Computed values

trigonal MoCl4 (P-31m, #162)
functional: r2SCAN+U+rVV10 shifted to the HSE06 gap
ordinary index no at 589 nm (E ⊥ c): 2.22
n (E ∥ c, λ = 589 nm): 2.33

rhombohedral Rb2HgNpCl6 (R-3, #148)
functional: r2SCAN+rVV10 shifted to the HSE06 gap
ordinary index no at 589 nm (E ⊥ c): 2.05
n (E ∥ c, λ = 589 nm): 1.96

trigonal Cs2Ce2TeS3 (P3m1, #156)
functional: r2SCAN+rVV10 shifted to the HSE06 gap
ordinary index no at 589 nm (E ⊥ c): 2.22
n (E ∥ c, λ = 589 nm): 2.13

triclinic C12H14N2O4SZn (P-1, #2)
functional: r2SCAN+rVV10 shifted to the HSE06 gap
refractive index at 589 nm in a direction 20° from the a axis: 1.57
index of refraction at 33° to the b-axis for a wavelength of 589 nm: 1.88
refractive index at 589 nm at 32° to the c axis: 1.98

trigonal HgCr2O7 (P32, #145)
functional: r2SCAN+rVV10 shifted to the HSE06 gap
ordinary index no at 589 nm (E ⊥ c): 2.40
n (E ∥ c, λ = 589 nm): 2.36

trigonal CsRb3K2As2 (P3m1, #156)
functional: r2SCAN+rVV10 shifted to the HSE06 gap
ordinary index no at 589 nm (E ⊥ c): 2.46
n (E ∥ c, λ = 589 nm): 3.53

orthorhombic NaAgMoO4 (Pnma, #62)
functional: r2SCAN shifted to the HSE06 gap
n (E ∥ a, λ = 589 nm): 2.00
refractive index for 589 nm light polarised parallel to the b-axis: 2.10
n (E ∥ c, λ = 589 nm): 2.03

tetragonal Cs2Mg2BiSb (P4mm, #99)
functional: r2SCAN shifted to the HSE06 gap+SOC
ordinary index no at 589 nm (E ⊥ c): 3.58
n (E ∥ c, λ = 589 nm): 3.33

Sr2MgBiP (Cmc21)
functional: r2SCAN+rVV10 shifted to the HSE06 gap
n (E ∥ a, λ = 589 nm): 3.69
refractive index for 589 nm light polarised parallel to the b-axis: 3.60
n (E ∥ c, λ = 589 nm): 3.43

SnMoF6 (P-1)
functional: r2SCAN+U shifted to the HSE06 gap
refractive index (589 nm, nearly ⊥ bc plane): 1.75
refractive index at 589 nm at 46° to the c axis: 1.79
index of refraction at 44° to the b-axis for a wavelength of 589 nm: 1.92

orthorhombic BaCuTiSe3 (Cmcm, #63)
functional: r2SCAN shifted to the HSE06 gap
n (E ∥ a, λ = 589 nm): 3.64
refractive index for 589 nm light polarised parallel to the b-axis: 2.81
n (E ∥ c, λ = 589 nm): 3.34

BaGa2O4 (P63)
functional: r2SCAN shifted to the HSE06 gap
ordinary index no at 589 nm (E ⊥ c): 1.79
n (E ∥ c, λ = 589 nm): 1.76

triclinic C13H18N2O4S (P-1, #2)
functional: r2SCAN+rVV10 shifted to the HSE06 gap
refractive index at 589 nm in a direction 35° from the a axis: 1.59
refractive index at 589 nm at 32° to the c axis: 1.71
index of refraction at 27° to the b-axis for a wavelength of 589 nm: 1.77

triclinic C11H10BF2IN2 (P-1, #2)
functional: r2SCAN+rVV10 shifted to the HSE06 gap
refractive index at 589 nm in a direction 25° from the a axis: 1.65
index of refraction at 17° to the b-axis for a wavelength of 589 nm: 1.94
refractive index at 589 nm at 36° to the c axis: 3.37

K2ReI2Cl4 (I4/mmm)
functional: r2SCAN+rVV10 shifted to the HSE06 gap
ordinary index no at 589 nm (E ⊥ c): 1.99
n (E ∥ c, λ = 589 nm): 2.21

tetragonal LiCmF4 (I41/a, #88)
functional: r2SCAN shifted to the HSE06 gap
ordinary index no at 589 nm (E ⊥ c): 1.53
n (E ∥ c, λ = 589 nm): 1.55

triclinic Sr3ZnCoO6 (P-1, #2)
functional: r2SCAN+U shifted to the HSE06 gap
refractive index at 589 nm at 37° to the c axis: 2.18
refractive index at 589 nm in a direction 49° from the a axis: 2.20
index of refraction at 42° to the b-axis for a wavelength of 589 nm: 2.33

Na5CoO4 (Pbca)
functional: r2SCAN+U shifted to the HSE06 gap
n (E ∥ a, λ = 589 nm): 1.76
refractive index for 589 nm light polarised parallel to the b-axis: 1.76
n (E ∥ c, λ = 589 nm): 1.77

AgCuF5 (P-1)
functional: r2SCAN shifted to the HSE06 gap
refractive index (589 nm, nearly ⊥ bc plane): 2.14
refractive index at 589 nm at 46° to the c axis: 2.73
index of refraction at 42° to the b-axis for a wavelength of 589 nm: 5.10

Ca2NiN2 (I4/mmm)
functional: r2SCAN shifted to the HSE06 gap
ordinary index no at 589 nm (E ⊥ c): 2.40
n (E ∥ c, λ = 589 nm): 3.11

rhombohedral Sc2VMoO6 (R3, #146)
functional: r2SCAN+U shifted to the HSE06 gap
ordinary index no at 589 nm (E ⊥ c): 2.30
n (E ∥ c, λ = 589 nm): 2.25

triclinic RaV2(P2O7)2 (P-1, #2)
functional: r2SCAN+U shifted to the HSE06 gap
index of refraction at 28° to the b-axis for a wavelength of 589 nm: 1.65
refractive index at 589 nm at 25° to the c axis: 1.67
refractive index at 589 nm in a direction 24° from the a axis: 1.70

TlBi2NiO6 (R3)
functional: r2SCAN+U shifted to the HSE06 gap
ordinary index no at 589 nm (E ⊥ c): 3.02
n (E ∥ c, λ = 589 nm): 2.45

triclinic C6H6CdN10O2S (P-1, #2)
functional: r2SCAN+rVV10 shifted to the HSE06 gap
refractive index at 589 nm in a direction 21° from the a axis: 1.60
refractive index at 589 nm at 22° to the c axis: 1.85
index of refraction at 38° to the b-axis for a wavelength of 589 nm: 1.93

orthorhombic NaFe3O5 (Pnnm, #58)
functional: r2SCAN+U shifted to the HSE06 gap
n (E ∥ a, λ = 589 nm): 2.39
refractive index for 589 nm light polarised parallel to the b-axis: 2.24
n (E ∥ c, λ = 589 nm): 2.30

skutterudite Ge3Ir2Se3
functional: r2SCAN shifted to the HSE06 gap
ordinary index no at 589 nm (E ⊥ c): 4.07
n (E ∥ c, λ = 589 nm): 4.10

orthorhombic Na2LiCaCl5 (Cmc21, #36)
functional: r2SCAN+rVV10 shifted to the HSE06 gap
n (E ∥ a, λ = 589 nm): 1.66
refractive index for 589 nm light polarised parallel to the b-axis: 1.66
n (E ∥ c, λ = 589 nm): 1.65

monoclinic BaLaInSe4 (P21/m, #11)
functional: r2SCAN+rVV10 shifted to the HSE06 gap
refractive index at 589 nm at 45° to the c axis: 2.68
refractive index for 589 nm light polarised parallel to the b-axis: 2.72
refractive index at 589 nm in a direction 27° from the a axis: 2.73

Rb2SrPu2O7 (I4/mmm)
functional: r2SCAN shifted to the HSE06 gap
ordinary index no at 589 nm (E ⊥ c): 2.13
n (E ∥ c, λ = 589 nm): 2.14

orthorhombic HfGeSe3 (Pnma, #62)
functional: r2SCAN+rVV10 shifted to the HSE06 gap
n (E ∥ a, λ = 589 nm): 3.38
refractive index for 589 nm light polarised parallel to the b-axis: 4.50
n (E ∥ c, λ = 589 nm): 3.21

rhombohedral KAsP2O8 (R-3, #148)
functional: r2SCAN shifted to the HSE06 gap
ordinary index no at 589 nm (E ⊥ c): 1.63
n (E ∥ c, λ = 589 nm): 1.68

monoclinic K3BiSc2Se6 (C2/m, #12)
functional: r2SCAN+rVV10 shifted to the HSE06 gap
index of refraction at 589 nm for light polarized perpendicular to the ab-plane: 2.52
refractive index for 589 nm light polarised parallel to the b-axis: 2.85
n (E ∥ a, λ = 589 nm): 2.85